Simulation summary

Zr2P3S (space group P4mm)
functional: DFT (r2SCAN)
unit-cell volume (Z = 1): 101.9 Å³

Ga4CdP4S (space group Cm)
functional: DFT (PBEsol)
cell volume V: 417.5 Å³
number of atoms in the cell: 20